Computed values

r2SCAN+rVV10 predicts that Ca6As2PI3 (No. 12) has an EFG V_zz (As) of 3.08 ×10²¹ V/m², a η_Q(As) of 0.00, an As NQCC (absolute value) of 23.1 MHz, a highest nuclear quadrupole resonance frequency of arsenic of 11.6 MHz, an EFG V_zz (P) of 1.33 ×10²¹ V/m² and a η_Q(P) of 0.01. r2SCAN+rVV10 predicts that KTlGa2Br8 (No. 148) has an EFG V_zz (K) of 0.00 ×10²¹ V/m², an EFG V_zz (Tl) of -6.25 ×10²¹ V/m², a η_Q(Tl) of 0.00, an EFG V_zz (Ga) of -1.15 ×10²¹ V/m², a η_Q(Ga) of 0.00 and a Ga NQCC (absolute value) of 4.75 MHz. r2SCAN+rVV10 predicts that C12H7N3OS (No. 9) has an EFG V_zz (O) of -14.7 ×10²¹ V/m², a η_Q(O) of 0.04, an O NQCC (absolute value) of 9.12 MHz, a highest nuclear quadrupole resonance frequency of oxygen of 2.73 MHz, an EFG V_zz (S) of -22.5 ×10²¹ V/m² and a η_Q(S) of 0.82. r2SCAN+rVV10 gives MnSn3Te4 (No. 65) an EFG V_zz (Mn) of 0.58 ×10²¹ V/m², a η_Q(Mn) of 0.82, a Mn NQCC (absolute value) of 4.66 MHz and a highest nuclear quadrupole resonance frequency of manganese of 1.27 MHz. r2SCAN+rVV10 gives KAgCmTe3 (No. 63) an EFG V_zz (K) of -0.13 ×10²¹ V/m², a η_Q(K) of 0.43, a K NQCC (absolute value) of 0.183 MHz, a highest nuclear quadrupole resonance frequency of potassium of 0.094 MHz, an EFG V_zz (Ag) of -2.36 ×10²¹ V/m² and a η_Q(Ag) of 0.56. r²SCAN gives Cr2GeN (No. 166) an EFG V_zz (Cr) of 1.08 ×10²¹ V/m², a η_Q(Cr) of 0.78, a Cr NQCC (absolute value) of 3.92 MHz, a highest nuclear quadrupole resonance frequency of chromium of 2.15 MHz, an EFG V_zz (Ge) of -17.8 ×10²¹ V/m² and a η_Q(Ge) of 0.02. r²SCAN gives La2FeAl4Ge2 (No. 139) an EFG V_zz (Al) of 3.88 ×10²¹ V/m², a η_Q(Al) of 0.74, an Al NQCC (absolute value) of 13.7 MHz, a highest nuclear quadrupole resonance frequency of aluminum of 3.79 MHz, an EFG V_zz (Ge) of 2.88 ×10²¹ V/m² and a η_Q(Ge) of 0.13. r²SCAN predicts that La2RhGe3 (No. 191) has an EFG V_zz (Rh) of 11.4 ×10²¹ V/m², a η_Q(Rh) of 0.00, an EFG V_zz (Ge) of 7.39 ×10²¹ V/m², a η_Q(Ge) of 0.07, a Ge NQCC (absolute value) of 35.0 MHz and a highest nuclear quadrupole resonance frequency of germanium of 5.83 MHz. r²SCAN predicts that Bi6ZnP2O14F2 (C2/c) has an EFG V_zz (Zn) of -18.0 ×10²¹ V/m², a η_Q(Zn) of 0.13, a Zn NQCC (absolute value) of 53.1 MHz, a highest nuclear quadrupole resonance frequency of zinc of 15.9 MHz, an EFG V_zz (P) of 8.32 ×10²¹ V/m² and a η_Q(P) of 0.11. r2SCAN+U predicts that BaYCo4O7 (No. 9) has an EFG V_zz (Ba) of -6.77 ×10²¹ V/m², a η_Q(Ba) of 0.73, a Ba NQCC (absolute value) of 38.6 MHz, a highest nuclear quadrupole resonance frequency of barium of 21.0 MHz, an EFG V_zz (Y) of -1.76 ×10²¹ V/m² and a η_Q(Y) of 0.41. r2SCAN+U+rVV10 gives botallackite (Cu2(OH)3Cl) an EFG V_zz (Cl) of 3.21 ×10²¹ V/m², a η_Q(Cl) of 0.53, a Cl NQCC (absolute value) of 6.34 MHz and a highest nuclear quadrupole resonance frequency of chlorine of 3.31 MHz. r²SCAN predicts that Sc10Ga3Bi3 (No. 189) has an EFG V_zz (Ga) of 6.66 ×10²¹ V/m², a η_Q(Ga) of 0.41, a Ga NQCC (absolute value) of 27.5 MHz, a highest nuclear quadrupole resonance frequency of gallium of 14.1 MHz, an EFG V_zz (Bi) of 27.4 ×10²¹ V/m² and a η_Q(Bi) of 0.12. r2SCAN+U gives KLiPu2O4 (No. 63) an EFG V_zz (K) of -1.21 ×10²¹ V/m², a η_Q(K) of 0.65, a K NQCC (absolute value) of 1.77 MHz, a highest nuclear quadrupole resonance frequency of potassium of 0.944 MHz, an EFG V_zz (Li) of 0.092 ×10²¹ V/m² and a η_Q(Li) of 0.77. r²SCAN predicts that Zr7As2P2 (No. 44) has an EFG V_zz (P) of 2.59 ×10²¹ V/m² and a η_Q(P) of 0.86. r²SCAN predicts that Ho2SbO2 (No. 139) has an EFG V_zz (Sb) of -37.4 ×10²¹ V/m², a η_Q(Sb) of 0.00, a Sb NQCC (absolute value) of 492 MHz, a highest nuclear quadrupole resonance frequency of antimony of 147 MHz, an EFG V_zz (O) of 1.22 ×10²¹ V/m² and a η_Q(O) of 0.00. r²SCAN gives CaTcIrSi2 (No. 119) an EFG V_zz (Ca) of -3.47 ×10²¹ V/m², a η_Q(Ca) of 0.00, a Ca NQCC (absolute value) of 3.42 MHz, a highest nuclear quadrupole resonance frequency of calcium of 0.733 MHz, an EFG V_zz (Tc) of 10.1 ×10²¹ V/m² and a η_Q(Tc) of 0.00. r2SCAN+rVV10 predicts that Ca3Ga2Sb4 (No. 15) has an EFG V_zz (Ga) of 2.31 ×10²¹ V/m², a η_Q(Ga) of 0.78, a Ga NQCC (absolute value) of 9.54 MHz and a highest nuclear quadrupole resonance frequency of gallium of 5.23 MHz. r²SCAN predicts that Y2Ir3Si4 (No. 64) has an EFG V_zz (Y) of -4.79 ×10²¹ V/m² and a η_Q(Y) of 0.69. r2SCAN+rVV10 predicts that C14H19NO4S (No. 4) has an EFG V_zz (N) of -7.38 ×10²¹ V/m², a η_Q(N) of 0.47, a N NQCC (absolute value) of 3.65 MHz, a highest nuclear quadrupole resonance frequency of nitrogen of 3.17 MHz, an EFG V_zz (S) of -27.9 ×10²¹ V/m² and a η_Q(S) of 0.57. r²SCAN gives V6NiGa (No. 200) an EFG V_zz (V) of 3.36 ×10²¹ V/m², a η_Q(V) of 0.53, a V NQCC (absolute value) of 4.22 MHz, a highest nuclear quadrupole resonance frequency of vanadium of 0.877 MHz, an EFG V_zz (Ni) of 0.00 ×10²¹ V/m² and an EFG V_zz (Ga) of 0.00 ×10²¹ V/m². r²SCAN predicts that La3Mg2 (I4/mmm) has an EFG V_zz (Mg) of -0.02 ×10²¹ V/m². r2SCAN+rVV10 predicts that Sr2C2I (No. 2) has an EFG V_zz (I) of -4.05 ×10²¹ V/m², a η_Q(I) of 0.99, an I NQCC (absolute value) of 67.4 MHz and a highest nuclear quadrupole resonance frequency of iodine of 17.9 MHz. r2SCAN+rVV10 predicts that RbAg2Br3 (No. 63) has an EFG V_zz (Rb) of 2.79 ×10²¹ V/m², a η_Q(Rb) of 0.32, a Rb NQCC (absolute value) of 9.01 MHz, a highest nuclear quadrupole resonance frequency of rubidium of 4.58 MHz, an EFG V_zz (Ag) of -6.17 ×10²¹ V/m² and a η_Q(Ag) of 0.63. r²SCAN gives monoclinic Pt3Si an EFG V_zz (Si) of -1.70 ×10²¹ V/m² and a η_Q(Si) of 0.07.